With PET-OMat-S+D3(BJ) (machine-learned potential), we obtain for SnSSe in C2/m a conventional cell volume (Z = 4) of 291.1 Å³ and a volume per atom of 24.26 Å³. With r2SCAN+rVV10, we obtain for K2RhBr2Cl4 in I4/mmm a conventional cell volume of 466.2 Å³ and a number of formula units Z of 2. With AM05, we obtain for In2BP3O12 in P63/m a conventional cell volume of 464.4 Å³ and a number of atoms in the cell of 36. Calculations on Ba2MgIr4Si4 in Cmcm with r²SCAN yield a conventional cell volume (Z = 4) of 872.5 Å³. Calculations on YFeO3 in P4mm with r²SCAN (remark: not the ground state) yield a conventional cell volume (Z = 1) of 64.38 Å³. With GGA-PBEsol, we obtain for PbZn2PBi in P4mm a conventional cell volume (Z = 1) of 124.9 Å³ and a volume per atom of 24.98 Å³. Calculations on Rb3KI4 in Cmmm with SOGGA11-X yield a conventional cell volume of 775.8 Å³, a number of formula units Z of 2 and a volume per atom of 48.49 Å³. With r2SCAN+rVV10, we obtain for Lu5Ir2 in C2/c a conventional cell volume of 665.6 Å³ and a number of formula units Z of 4. With PET-OMat-S (machine-learned potential), we obtain for CdPb4S5 in P-6m2 a conventional cell volume (Z = 2) of 632.2 Å³. With PET-OMAD-S (machine-learned potential), we obtain for MgCN2 in R-3m a conventional cell volume (hexagonal axes, Z = 3) of 130.1 Å³. With SevenNet-0 (machine-learned potential), we obtain for Y2Se2Te in I-4m2 a conventional cell volume of 345.6 Å³ and a number of formula units Z of 2. Calculations on TaW in Cmmm with GGA-PBE yield a conventional cell volume (Z = 2) of 67.70 Å³. Calculations on Bi2Sb2Te3 in R-3m with r2SCAN+D4 yield a conventional cell volume (hexagonal axes, Z = 3) of 712.3 Å³. Calculations on SnHfSi2O8 in Cmmm with r²SCAN yield a conventional cell volume of 240.0 Å³, a number of atoms in the cell of 24 and a volume per atom of 10.00 Å³. With r²SCAN, we obtain for SrPuF5 in C2/c a conventional cell volume of 410.5 Å³ and a number of formula units Z of 4. With CHGNet 0.3.0 (machine-learned potential), we obtain for MoFe2B4 in Immm a conventional cell volume of 116.5 Å³ and a number of formula units Z of 2.